First-principles data

Formula  Symmetry  Method  Result
krautite MnHAsO4·H2O  -  HSE  sizes of the largest moments within atomic spheres (Mn) 4.27 μB
PtO2  Pa-3  r²SCAN  electrons per atom (filled shells, Pt 5d) 7.6; band centre from the valence band top (filled shells, Pt 5d) -4.50 eV; electrons per atom (filled shells, O 2p) 4.9; band centre from the valence band top (filled shells, O 2p) -4.77 eV